Computed values

Ca8AuGa2 (C2/m) / r²SCAN / states at the Fermi level per eV per atom of its element (Ca 3d) 0.42 / states at the Fermi level per eV per atom of its element (Au 5d) 0.020 / states at the Fermi level per eV per atom of its element (Ga 4s) 0.010 / states at the Fermi level per eV per atom of its element (Ga 4p) 0.61
LaBi₃Ni₄O₁₂ (P1) / r2SCAN+U / effective density of valence states at 300 K 5.6e+20 per cm³ / distance to the next valence band of its spin 0.21 eV / distance to the valence top of the other spin 0.02 eV
Bi₆WO₁₂ (R3̄), carbon-on-oxygen substitution (CO), 18f site, fractional coordinates 0.04, 0.17, 0.88 / r2SCAN+rVV10 with HSE06 band edges (remark: further charges may be stable) / emission width at 300 K (electron capture at charge -1) 0.55 eV
Ba₂CaCu₃F₁₄ (C2/c) / r²SCAN / bulk over shear modulus 2.21 / longitudinal sound speed 4.81 km/s / transverse sound speed 2.55 km/s / mean sound speed 2.85 km/s / Debye temperature 360 K / minimum lattice thermal conductivity 0.99 W/(m K)